HfV6Mn2 [C2/m, No. 12] was studied in r2SCAN meta-GGA, where its mean distance from the Hf site to its 14 nearest neighbours equals 2.820 Å.